HSE06+SOC gives Ca₂LaAgSe₄ (P2/m, #10) a relaxation-time-normalized electrical conductivity of the undoped crystal at 900 K of 0.00024 ×10¹⁸ per Ω m s.
r2SCAN+SOC predicts that TbRuAsO (P4/nmm, #129) (remark: The undoped crystal's own electrons and holes change the coefficient by 10 μV/K or more up to 10²¹ per cm³ at 300 K, up to 10²¹ at 600 K and up to 10²¹ at 900 K, and the second set's often at heavier doping and lower temperature too. Those values hang on the overlap, and on giving electrons and holes the same relaxation time. r2SCAN can close a real gap. In the DFT code and without spin-orbit coupling, HSE06 gives these bands no gap) has an undoped electrical conductivity over relaxation time along the a axis at 300 K of 230 ×10¹⁸ per Ω m s, an undoped electrical conductivity over relaxation time along the a axis at 600 K of 230 ×10¹⁸ per Ω m s, an undoped electrical conductivity over relaxation time along the a axis at 900 K of 220 ×10¹⁸ per Ω m s, an undoped electrical conductivity over relaxation time along the c axis at 300 K of 2.8 ×10¹⁸ per Ω m s, an undoped electrical conductivity over relaxation time along the c axis at 600 K of 2.9 ×10¹⁸ per Ω m s and an undoped electrical conductivity over relaxation time along the c axis at 900 K of 3.1 ×10¹⁸ per Ω m s.
HSE06+SOC predicts that AgBi₂S₃Cl (P2₁/m, #11) has a relaxation-time-normalized electrical conductivity of the undoped crystal at 600 K of 0.00011 ×10¹⁸ per Ω m s and a relaxation-time-normalized electrical conductivity of the undoped crystal at 900 K of 0.0089 ×10¹⁸ per Ω m s.
r2SCAN+SOC gives CaIr₂P₂ (P3₂21, #154) (remark: The undoped crystal's own electrons and holes change the coefficient by 10 μV/K or more up to 10¹⁸ per cm³ at 300 K, up to 10²⁰ at 600 K and up to 10²⁰ at 900 K, and the second set's often at heavier doping and lower temperature too. Those values, of which some even have their sign reversed, hang on the gap, and on giving electrons and holes the same relaxation time. r2SCAN usually makes a gap too narrow. HSE06 gives these bands a gap of 0.57 eV) an undoped electrical conductivity over relaxation time along the a axis at 300 K of 0.0055 ×10¹⁸ per Ω m s, an undoped electrical conductivity over relaxation time along the a axis at 600 K of 0.41 ×10¹⁸ per Ω m s, an undoped electrical conductivity over relaxation time along the a axis at 900 K of 2.1 ×10¹⁸ per Ω m s, an undoped electrical conductivity over relaxation time along the c axis at 300 K of 0.0083 ×10¹⁸ per Ω m s, an undoped electrical conductivity over relaxation time along the c axis at 600 K of 0.63 ×10¹⁸ per Ω m s and an undoped electrical conductivity over relaxation time along the c axis at 900 K of 3.3 ×10¹⁸ per Ω m s.
HSE06+SOC gives β-SnS (Cmcm) a relaxation-time-normalized electrical conductivity of the undoped crystal at 300 K of 3.9e-05 ×10¹⁸ per Ω m s, a relaxation-time-normalized electrical conductivity of the undoped crystal at 600 K of 0.022 ×10¹⁸ per Ω m s and a relaxation-time-normalized electrical conductivity of the undoped crystal at 900 K of 0.24 ×10¹⁸ per Ω m s.
r2SCAN+SOC gives As₂SeS₂ (R3̄m, #166) (remark: The undoped crystal's own electrons and holes change the coefficient by 10 μV/K or more up to 10¹⁹ per cm³ at 900 K, and the second set's often at heavier doping and lower temperature too. Those values hang on the gap, and on giving electrons and holes the same relaxation time. r2SCAN usually makes a gap too narrow. HSE06 gives these bands a gap of 1.16 eV) an undoped electrical conductivity over relaxation time along the a axis at 600 K of 0.0053 ×10¹⁸ per Ω m s, an undoped electrical conductivity over relaxation time along the a axis at 900 K of 0.15 ×10¹⁸ per Ω m s, an undoped electrical conductivity over relaxation time along the c axis at 600 K of 0.0019 ×10¹⁸ per Ω m s and an undoped electrical conductivity over relaxation time along the c axis at 900 K of 0.055 ×10¹⁸ per Ω m s.
r2SCAN+SOC gives HT-TiPtGe (remark: The undoped crystal's own electrons and holes change the coefficient by 10 μV/K or more up to 10²⁰ per cm³ at 300 K, up to 10²¹ at 600 K and up to 10²¹ at 900 K, and the second set's often at heavier doping and lower temperature too. Those values hang on the overlap, and on giving electrons and holes the same relaxation time. HSE06 gives these bands no gap) an undoped electrical conductivity over relaxation time along the c axis at 300 K of 12 ×10¹⁸ per Ω m s, an undoped electrical conductivity over relaxation time along the c axis at 600 K of 20 ×10¹⁸ per Ω m s and an undoped electrical conductivity over relaxation time along the c axis at 900 K of 26 ×10¹⁸ per Ω m s.
r2SCAN+SOC predicts that Ag₃Cu₃P₂S₈ (P1, #1) has a σ/τ (undoped, best-conducting axis, 900 K) of 0.00070 ×10¹⁸ per Ω m s, an undoped conductivity-to-relaxation-time ratio in the second most conductive principal direction at 900 K of 0.00049 ×10¹⁸ per Ω m s and a smallest principal value of intrinsic σ/τ at 900 K of 0.00046 ×10¹⁸ per Ω m s.
HSE06+SOC predicts that HfBe₅ (P6/mmm, #191) has a relaxation-time-normalized electrical conductivity of the undoped crystal at 300 K of 320 ×10¹⁸ per Ω m s, a relaxation-time-normalized electrical conductivity of the undoped crystal at 600 K of 320 ×10¹⁸ per Ω m s and a relaxation-time-normalized electrical conductivity of the undoped crystal at 900 K of 330 ×10¹⁸ per Ω m s.
r2SCAN+SOC gives Sr₂CaAs₂ (Ibam, #72) an undoped electrical conductivity over relaxation time along the a axis at 900 K of 0.00038 ×10¹⁸ per Ω m s, a σb/τ (undoped, 900 K) of 0.00075 ×10¹⁸ per Ω m s and an undoped electrical conductivity over relaxation time along the c axis at 900 K of 0.00065 ×10¹⁸ per Ω m s.
HSE06+SOC predicts that Ca6Si2NF (Fm-3m) has a relaxation-time-normalized electrical conductivity of the undoped crystal at 300 K of 6e-06 ×10¹⁸ per Ω m s, a relaxation-time-normalized electrical conductivity of the undoped crystal at 600 K of 0.011 ×10¹⁸ per Ω m s and a relaxation-time-normalized electrical conductivity of the undoped crystal at 900 K of 0.17 ×10¹⁸ per Ω m s.
r2SCAN+SOC gives η-Ta₂N₃ (remark: The undoped crystal's own electrons and holes change the coefficient by 10 μV/K or more up to 10²¹ per cm³ at 300 K, up to 10²¹ at 600 K and up to 10²¹ at 900 K, and the second set's often at heavier doping and lower temperature too. Those values hang on the overlap, and on giving electrons and holes the same relaxation time. r2SCAN can close a real gap. HSE06 gives these bands no gap) an undoped electrical conductivity over relaxation time along the a axis at 300 K of 110 ×10¹⁸ per Ω m s, an undoped electrical conductivity over relaxation time along the a axis at 600 K of 110 ×10¹⁸ per Ω m s, an undoped electrical conductivity over relaxation time along the a axis at 900 K of 110 ×10¹⁸ per Ω m s, a σb/τ (undoped, 300 K) of 230 ×10¹⁸ per Ω m s, a σb/τ (undoped, 600 K) of 220 ×10¹⁸ per Ω m s and a σb/τ (undoped, 900 K) of 220 ×10¹⁸ per Ω m s.
r2SCAN+SOC predicts that Cu₂ZrS₃ (C2/m, #12) (remark: The undoped crystal's own electrons and holes change the coefficient by 10 μV/K or more up to 10¹⁸ per cm³ at 600 K and up to 10¹⁹ at 900 K, and the second set's often at heavier doping and lower temperature too. Those values, of which some even have their sign reversed, hang on the gap, and on giving electrons and holes the same relaxation time. r2SCAN usually makes a gap too narrow) has a σ/τ (undoped, best-conducting axis, 600 K) of 0.022 ×10¹⁸ per Ω m s, a σ/τ (undoped, best-conducting axis, 900 K) of 0.38 ×10¹⁸ per Ω m s, an undoped conductivity-to-relaxation-time ratio in the second most conductive principal direction at 600 K of 0.0083 ×10¹⁸ per Ω m s, an undoped conductivity-to-relaxation-time ratio in the second most conductive principal direction at 900 K of 0.13 ×10¹⁸ per Ω m s, a smallest principal value of intrinsic σ/τ at 600 K of 0.0028 ×10¹⁸ per Ω m s and a smallest principal value of intrinsic σ/τ at 900 K of 0.045 ×10¹⁸ per Ω m s.
HSE06+SOC gives Ag₂GeSeS₂ (Cmc2₁, #36) an undoped electrical conductivity over relaxation time along the a axis at 900 K of 0.00071 ×10¹⁸ per Ω m s, a σb/τ (undoped, 900 K) of 0.00079 ×10¹⁸ per Ω m s and an undoped electrical conductivity over relaxation time along the c axis at 900 K of 0.0012 ×10¹⁸ per Ω m s.
r2SCAN+SOC gives Sb₂Te₃ (C2/m, #12) (remark: The undoped crystal's own electrons and holes change the coefficient by 10 μV/K or more up to 10¹⁹ per cm³ at 600 K and up to 10²⁰ at 900 K, and the second set's often at heavier doping and lower temperature too. Those values, of which some even have their sign reversed, hang on the gap, and on giving electrons and holes the same relaxation time. r2SCAN usually makes a gap too narrow. HSE06 gives these bands a gap of 0.38 eV) a smallest principal value of intrinsic σ/τ at 300 K of 0.0084 ×10¹⁸ per Ω m s, a smallest principal value of intrinsic σ/τ at 600 K of 0.37 ×10¹⁸ per Ω m s and a smallest principal value of intrinsic σ/τ at 900 K of 1.7 ×10¹⁸ per Ω m s.
r2SCAN+SOC gives ZrS₂ (R3̄m, #166) (remark: The undoped crystal's own electrons and holes change the coefficient by 10 μV/K or more up to 10¹⁸ per cm³ at 900 K, and the second set's often at heavier doping and lower temperature too. Those values hang on the gap, and on giving electrons and holes the same relaxation time. r2SCAN usually makes a gap too narrow. HSE06 gives these bands a gap of 1.58 eV) an undoped electrical conductivity over relaxation time along the a axis at 600 K of 0.00034 ×10¹⁸ per Ω m s, an undoped electrical conductivity over relaxation time along the a axis at 900 K of 0.022 ×10¹⁸ per Ω m s, an undoped electrical conductivity over relaxation time along the c axis at 600 K of 0.00041 ×10¹⁸ per Ω m s and an undoped electrical conductivity over relaxation time along the c axis at 900 K of 0.023 ×10¹⁸ per Ω m s.
HSE06+SOC predicts that LaPdBi (F-43m) has a relaxation-time-normalized electrical conductivity of the undoped crystal at 300 K of 0.040 ×10¹⁸ per Ω m s, a relaxation-time-normalized electrical conductivity of the undoped crystal at 600 K of 0.93 ×10¹⁸ per Ω m s and a relaxation-time-normalized electrical conductivity of the undoped crystal at 900 K of 3.2 ×10¹⁸ per Ω m s.
r2SCAN+SOC predicts that SbAsSe₃ (P2₁/m, #11) (remark: The undoped crystal's own electrons and holes change the coefficient by 10 μV/K or more up to 10¹⁹ per cm³ at 600 K and up to 10²⁰ at 900 K, and the second set's often at heavier doping and lower temperature too. Those values, of which some even have their sign reversed, hang on the gap, and on giving electrons and holes the same relaxation time. r2SCAN usually makes a gap too narrow. HSE06 gives these bands a gap of 0.54 eV) has a relaxation-time-normalized electrical conductivity of the undoped crystal at 300 K of 0.0049 ×10¹⁸ per Ω m s, a relaxation-time-normalized electrical conductivity of the undoped crystal at 600 K of 0.33 ×10¹⁸ per Ω m s and a relaxation-time-normalized electrical conductivity of the undoped crystal at 900 K of 1.7 ×10¹⁸ per Ω m s.
r2SCAN+SOC predicts that RhB (P6₃/mmc, #194) (remark: The undoped crystal's own electrons and holes change the coefficient by 10 μV/K or more up to 10²¹ per cm³ at 300 K, up to 10²¹ at 600 K and up to 10²¹ at 900 K, and the second set's often at heavier doping and lower temperature too. Those values hang on the overlap, and on giving electrons and holes the same relaxation time. r2SCAN can close a real gap. HSE06 gives these bands no gap) has a relaxation-time-normalized electrical conductivity of the undoped crystal at 300 K of 470 ×10¹⁸ per Ω m s, a relaxation-time-normalized electrical conductivity of the undoped crystal at 600 K of 470 ×10¹⁸ per Ω m s and a relaxation-time-normalized electrical conductivity of the undoped crystal at 900 K of 470 ×10¹⁸ per Ω m s.
r2SCAN+SOC predicts that Pr₂BiN (P4/nmm, #129) (remark: The undoped crystal's own electrons and holes change the coefficient by 10 μV/K or more up to 10²⁰ per cm³ at 300 K, up to 10²¹ at 600 K and up to 10²¹ at 900 K, and the second set's often at heavier doping and lower temperature too. Those values, of which some even have their sign reversed, hang on the overlap, and on giving electrons and holes the same relaxation time. r2SCAN can close a real gap. In the DFT code and without spin-orbit coupling, HSE06 gives these bands no gap) has a relaxation-time-normalized electrical conductivity of the undoped crystal at 300 K of 26 ×10¹⁸ per Ω m s, a relaxation-time-normalized electrical conductivity of the undoped crystal at 600 K of 29 ×10¹⁸ per Ω m s and a relaxation-time-normalized electrical conductivity of the undoped crystal at 900 K of 34 ×10¹⁸ per Ω m s.
HSE06+SOC gives AgCuCdSiSe₄ (I4̄, #82) a relaxation-time-normalized electrical conductivity of the undoped crystal at 900 K of 0.0016 ×10¹⁸ per Ω m s.
HSE06+SOC predicts that BaLaCuTeSe2 (Cmcm) has a relaxation-time-normalized electrical conductivity of the undoped crystal at 900 K of 0.00030 ×10¹⁸ per Ω m s.
r2SCAN+SOC predicts that Ba2Cu2HfS5 (C2/m) (remark: The undoped crystal's own electrons and holes change the coefficient by 10 μV/K or more up to 10¹⁹ per cm³ at 600 K and up to 10²⁰ at 900 K, and the second set's often at heavier doping and lower temperature too. Those values, of which some even have their sign reversed, hang on the gap, and on giving electrons and holes the same relaxation time. r2SCAN usually makes a gap too narrow. HSE06 gives these bands a gap of 1.07 eV) has a smallest principal value of intrinsic σ/τ at 300 K of 0.00018 ×10¹⁸ per Ω m s, a smallest principal value of intrinsic σ/τ at 600 K of 0.026 ×10¹⁸ per Ω m s and a smallest principal value of intrinsic σ/τ at 900 K of 0.16 ×10¹⁸ per Ω m s.
r2SCAN+SOC predicts that SbSiSe3 (R-3) (remark: The undoped crystal's own electrons and holes change the coefficient by 10 μV/K or more up to 10¹⁹ per cm³ at 900 K, and the second set's often at heavier doping and lower temperature too. Those values hang on the gap, and on giving electrons and holes the same relaxation time. r2SCAN usually makes a gap too narrow. HSE06 gives these bands a gap of 0.89 eV) has a relaxation-time-normalized electrical conductivity of the undoped crystal at 600 K of 0.0052 ×10¹⁸ per Ω m s and a relaxation-time-normalized electrical conductivity of the undoped crystal at 900 K of 0.085 ×10¹⁸ per Ω m s.
HSE06+SOC gives Ge2As2Te5 (P-3m1) a relaxation-time-normalized electrical conductivity of the undoped crystal at 300 K of 0.0027 ×10¹⁸ per Ω m s, a relaxation-time-normalized electrical conductivity of the undoped crystal at 600 K of 0.38 ×10¹⁸ per Ω m s and a relaxation-time-normalized electrical conductivity of the undoped crystal at 900 K of 2.5 ×10¹⁸ per Ω m s.
r2SCAN+SOC gives Pd₅SnSi (P4/mmm, #123) (remark: The undoped crystal's own electrons and holes change the coefficient by 10 μV/K or more up to 10²⁰ per cm³ at 300 K, up to 10²¹ at 600 K and up to 10²¹ at 900 K, and the second set's often at heavier doping and lower temperature too. Those values hang on the overlap, and on giving electrons and holes the same relaxation time) a relaxation-time-normalized electrical conductivity of the undoped crystal at 300 K of 250 ×10¹⁸ per Ω m s, a relaxation-time-normalized electrical conductivity of the undoped crystal at 600 K of 250 ×10¹⁸ per Ω m s and a relaxation-time-normalized electrical conductivity of the undoped crystal at 900 K of 260 ×10¹⁸ per Ω m s.
HSE06+SOC gives CuGaTeS (Cc) a relaxation-time-normalized electrical conductivity of the undoped crystal at 900 K of 0.00025 ×10¹⁸ per Ω m s.
HSE06+SOC predicts that NaInSe₂ (R3̄m, #166) has an undoped electrical conductivity over relaxation time along the a axis at 900 K of 0.00033 ×10¹⁸ per Ω m s and an undoped electrical conductivity over relaxation time along the c axis at 900 K of 0.00016 ×10¹⁸ per Ω m s.
r2SCAN+SOC predicts that HfIr3B4 (P63/m) (remark: The undoped crystal's own electrons and holes change the coefficient by 10 μV/K or more up to 10²¹ per cm³ at 300 K, up to 10²¹ at 600 K and up to 10²¹ at 900 K, and the second set's often at heavier doping and lower temperature too. Those values, of which some even have their sign reversed, hang on the overlap, and on giving electrons and holes the same relaxation time. r2SCAN can close a real gap. HSE06 gives these bands no gap) has a relaxation-time-normalized electrical conductivity of the undoped crystal at 300 K of 160 ×10¹⁸ per Ω m s, a relaxation-time-normalized electrical conductivity of the undoped crystal at 600 K of 150 ×10¹⁸ per Ω m s and a relaxation-time-normalized electrical conductivity of the undoped crystal at 900 K of 140 ×10¹⁸ per Ω m s.
r2SCAN+SOC predicts that Nb₂Ru₃Si₂ (R3m, #160) (remark: The undoped crystal's own electrons and holes change the coefficient by 10 μV/K or more up to 10¹⁸ per cm³ at 300 K, up to 10²⁰ at 600 K and up to 10²⁰ at 900 K, and the second set's often at heavier doping and lower temperature too. Those values, of which some even have their sign reversed, hang on the gap, and on giving electrons and holes the same relaxation time. HSE06 gives these bands a gap of 0.65 eV) has an undoped electrical conductivity over relaxation time along the a axis at 300 K of 0.045 ×10¹⁸ per Ω m s, an undoped electrical conductivity over relaxation time along the a axis at 600 K of 1.1 ×10¹⁸ per Ω m s, an undoped electrical conductivity over relaxation time along the a axis at 900 K of 4.0 ×10¹⁸ per Ω m s, an undoped electrical conductivity over relaxation time along the c axis at 300 K of 0.037 ×10¹⁸ per Ω m s, an undoped electrical conductivity over relaxation time along the c axis at 600 K of 0.97 ×10¹⁸ per Ω m s and an undoped electrical conductivity over relaxation time along the c axis at 900 K of 4.0 ×10¹⁸ per Ω m s.
r2SCAN+SOC gives HgCd5O6 (C2/m) (remark: The undoped crystal's own electrons and holes change the coefficient by 10 μV/K or more up to 10²¹ per cm³ at 300 K, up to 10²¹ at 600 K and up to 10²¹ at 900 K, and the second set's often at heavier doping and lower temperature too. Those values hang on the overlap, and on giving electrons and holes the same relaxation time. r2SCAN can close a real gap) a relaxation-time-normalized electrical conductivity of the undoped crystal at 300 K of 14 ×10¹⁸ per Ω m s, a relaxation-time-normalized electrical conductivity of the undoped crystal at 600 K of 20 ×10¹⁸ per Ω m s and a relaxation-time-normalized electrical conductivity of the undoped crystal at 900 K of 24 ×10¹⁸ per Ω m s.
r2SCAN+SOC gives ilmenite-type TiSnO₃ (R3̄, #148) a relaxation-time-normalized electrical conductivity of the undoped crystal at 900 K of 0.0074 ×10¹⁸ per Ω m s.